## Ir3Mn in I4/mmm
r²SCAN results
reflectance at 450 nm: 68 %
reflectance at 550 nm: 66 %
reflectance at 633 nm: 66 %
reflectance at 650 nm: 66 %

## Al3RhGd3Ge2 in P-62m
r²SCAN results
reflectance at 450 nm: 48 %
reflectance at 550 nm: 48 %
reflectance at 633 nm: 50 %
reflectance at 650 nm: 50 %

## HgKAs in P6_3/mmc
r2SCAN+rVV10 results
reflectance at 450 nm: 41 %
reflectance at 550 nm: 31 %
reflectance at 633 nm: 29 %
reflectance at 650 nm: 29 %

## YSb3 in Pmm2
r2SCAN+rVV10 results
reflectance at 450 nm: 59 %
reflectance at 550 nm: 57 %
reflectance at 633 nm: 54 %
reflectance at 650 nm: 55 %

## B2 PdLu
r²SCAN results
reflectance at 450 nm: 32 %
reflectance at 550 nm: 55 %
reflectance at 633 nm: 75 %
reflectance at 650 nm: 76 %

## Zr2Pd3Zn in P4mm
r²SCAN results
reflectance at 450 nm: 42 %
reflectance at 550 nm: 48 %
reflectance at 633 nm: 46 %
reflectance at 650 nm: 46 %

## Al2Rh2Mg in P4/mbm
r²SCAN results
reflectance at 450 nm: 48 %
reflectance at 550 nm: 52 %
reflectance at 633 nm: 54 %
reflectance at 650 nm: 54 %

## Sc2RhCuIn4 in Amm2
r²SCAN results
reflectance at 450 nm: 49 %
reflectance at 550 nm: 47 %
reflectance at 633 nm: 52 %
reflectance at 650 nm: 53 %